## nickel oxide (100) with a titanium disilicide (111) (Fddd) overlayer
r²SCAN+rVV10 results
shortest distance across: 1.77 Å
interface dipole: 0.78 eV

## Ca2Ru3B5 (C2)
r²SCAN results
states at the Fermi level: 0.24 per eV per atom